NbCo2Si (space group Fm-3m); LDA; magnetic moment: 1.42 μB per formula unit
SnVSe2 (space group P63/mmc); r²SCAN; magnetic moment: 0.00 μB/formula unit
Ge4SiO4TeSe5 (space group P-4); r²SCAN; magnetic moment per formula unit: 0.00 μB
Mg4Al4Si3 (space group Immm); r²SCAN; magnetic moment: 0.00 μB per formula unit
KClO4 (potassium chlorate(VII)) (space group F-43m); HSE06; net moment per formula unit: 0.00 μB
Cd2MnFeF10 (space group P21/c); PBE+U; magnetic moment: 0.00 μB/formula unit
CdZn3O4 (space group P3m1); r²SCAN; total spin moment per formula unit: 0.00 μB
LiCrF6 (space group R-3); r2SCAN+U+rVV10 (remark: the magnetic order is undecided); net magnetic moment: 1.00 μB per formula unit
FeB7 (space group Imm2); r²SCAN; total magnetic moment: 0.00 μB/formula unit
La2PSe (space group R-3m); r2SCAN+rVV10; magnetic moment: 0.00 μB per formula unit
Ba3Ta2VO9 (space group P-3m1); r2SCAN+U; net moment per formula unit: 0.00 μB
Ni2Cu2N (space group P4/mmm); r2SCAN+rVV10 (remark: another spin order may be lower); net magnetic moment: 0.68 μB per formula unit
LiRhO2 (space group Fd-3m); r²SCAN; magnetic moment: 0.00 μB per formula unit
CuCrZrS4 (space group Imma); r²SCAN; magnetic moment: 0.00 μB per formula unit
Ba2Mg2Bi2Sb (space group C2/m); r2SCAN+rVV10; total spin moment per formula unit: 0.00 μB
BaSrMnZn2As2O2 (space group I4mm); HSE06 (remark: other calculations of this phase find no net moment); total spin moment: 4.92 μB/formula unit
Mn2CoAl (space group F-43m); r²SCAN; magnetic moment per formula unit: 1.98 μB
Sr3Rh4Bi4 (space group I-43m); r2SCAN+rVV10; magnetic moment per formula unit: 1.96 μB
BaSr4Ir (space group C2/m); r²SCAN; total spin moment: 0.67 μB/formula unit
trirutile LiFe2F6 (space group P42nm); r2SCAN+U; magnetic moment per formula unit: 0.00 μB
Ag4CuF6 (space group P4/mnc); r²SCAN; magnetic moment: 1.00 μB/formula unit
CdMnTe2 (space group R-3m); PBEsol; magnetic moment per formula unit: 0.00 μB
B4As3S4 (space group P-3); r2SCAN+rVV10; net magnetic moment: 0.00 μB per formula unit
SrFe2TiO6 (space group P4/mmm); HSE06 (remark: another spin order may be lower); net magnetic moment: 10.00 μB per formula unit